Computed values

BiAsSe$_3$ [#160] was studied in MACE-MPA-0+D3(BJ) (machine-learned potential), where its volume of the unit cell (hexagonal axes, 15 atoms) equals 377.7 Å³.
double perovskite barium gadolinium niobate [#87] was studied in DFT-PBEsol, where its cell volume V equals 300.6 Å³ and its number of atoms in the cell equals 20.
Within EAM (force field), TiW$_4$ [#2] is found to have a unit cell volume (Z = 1) of 81.24 Å³.
Within DFT (r2SCAN), NbVCrRu [#99] is found to have a cell volume V of 56.28 Å³ and a number of formula units Z of 1.